formula	space group	functional	result
BaGe3TeSe3	Cm	PET-OMat-S (machine-learned potential)	unit cell volume (32 atoms) 937.3 Å³; volume per atom 29.29 Å³
HoAl	Pbcm	r2SCAN meta-GGA	cell volume 365.9 Å³; number of atoms in the cell 16
orthorhombic Fe2USiC	#63	r2SCAN meta-GGA	unit-cell volume (20 atoms) 272.4 Å³
Be4B	P4/nmm	r2SCAN meta-GGA	cell volume V (10 atoms) 78.50 Å³
trigonal GeSi2C3	#156	rev-vdW-DF2	cell volume (6 atoms) 70.35 Å³
orthorhombic Pb4C3Ge	#38	DFT (PBEsol)	unit cell volume 344.9 Å³; number of atoms in the cell 16
orthorhombic W2Co4SiGe3	#38	r2SCAN meta-GGA	unit cell volume 260.2 Å³; number of formula units Z 2
monoclinic FeMgCuO3	#10	r²SCAN+U	unit cell volume 770.4 Å³; number of atoms in the cell 72; volume per atom 10.70 Å³
orthorhombic V3SeS	#63	rev-vdW-DF2	cell volume V (20 atoms) 312.7 Å³; volume per atom 15.63 Å³
orthorhombic Ni3Pt3Fe2	#47	DFT (PBEsol)	unit-cell volume 100.6 Å³; number of atoms in the cell 8; volume per atom 12.57 Å³
cubic Ag2Cd	#227	DFT (PBE)	volume of the conventional unit cell (24 atoms) 483.7 Å³
NaCl-type lutetium monoselenide	-	vdW-DF-cx	cell volume 174.9 Å³; number of atoms in the cell 8; volume per atom 21.86 Å³
RbCuHF6	P1	r2SCAN meta-GGA	unit cell volume 130.7 Å³; number of formula units Z 1
rhombohedral InPb	#166	DFT-LDA	unit cell volume (hexagonal axes) 161.7 Å³; number of formula units Z 3
cubic In4SbAs3	#215	GFN1-xTB (tight binding)	volume of the unit cell 237.9 Å³; number of formula units Z 1; volume per atom 29.73 Å³
CoNi2Si6	I4/mmm	PET-OMAD-S (machine-learned potential)	unit cell volume (Z = 2) 229.8 Å³
rhombohedral Ga4NP2Bi	#160	HSE06 hybrid DFT	conventional cell volume (hexagonal axes, 24 atoms) 491.7 Å³; volume per atom 20.49 Å³
AgGaSe2	P-4m2	HSE06+D3	volume of the conventional unit cell (4 atoms) 95.64 Å³
Ta5Rh	P4/mmm	SCAN+rVV10	unit cell volume (6 atoms) 100.7 Å³; volume per atom 16.78 Å³
tetragonal AgTi2	#139	DFT (PBEsol)	volume of the conventional unit cell 99.59 Å³; number of formula units Z 2; volume per atom 16.60 Å³
rhombohedral Fe5Mn2	#166	MACE-MPA-0 (machine-learned potential)	unit-cell volume (hexagonal axes) 228.4 Å³; number of formula units Z 3; volume per atom 10.88 Å³
monoclinic MgGd2SiO6	#14	r2SCAN meta-GGA	cell volume (20 atoms) 210.8 Å³
tetragonal Mo4V5Ta	#123	r2SCAN meta-GGA	cell volume V (10 atoms) 145.6 Å³
orthorhombic SnHfTe4	#74	PET-OMAD-S (machine-learned potential)	unit-cell volume (24 atoms) 747.6 Å³
rhombohedral ordered Cd0.75Hg0.25S0.5Te0.5	#160	PET-OMAD-S (machine-learned potential)	conventional cell volume (hexagonal axes, 24 atoms) 703.6 Å³
trirutile VTa2O6	-	r²SCAN+U	unit cell volume (Z = 2) 209.0 Å³
NbPd2	Fmmm	DFT (PBEsol)	unit cell volume 186.9 Å³; number of atoms in the cell 12
NiIn2	Fm-3m	DFT (PBEsol)	cell volume V (Z = 4) 230.3 Å³; volume per atom 19.19 Å³
TiMoGe	Pnma	DFT (PBEsol)	volume of the conventional unit cell (Z = 4) 185.8 Å³
rhombohedral Al4ZnAs4S	#160	PET-OMAD-S (machine-learned potential)	cell volume V (hexagonal axes, Z = 3) 666.6 Å³
orthorhombic NbGd3O7	#20	DFT (PBEsol)	unit cell volume (Z = 4) 595.5 Å³; volume per atom 13.53 Å³
rhombohedral PbSnTe2	#166	PET-OMat-S (machine-learned potential)	unit cell volume (hexagonal axes, Z = 3) 410.7 Å³